DFT results

r2SCAN meta-GGA predicts that ThY4As5 [I4/m] has a r2SCAN logarithmically averaged phonon energy ħω_log of 18.6 meV and a r2SCAN-calculated λ × mean-squared phonon energy of 65 meV².

r2SCAN meta-GGA predicts that RhNa6H8 [Fm-3m] has a r2SCAN logarithmically averaged phonon energy ħω_log of 27.9 meV and a r2SCAN-calculated λ × mean-squared phonon energy of 2280 meV².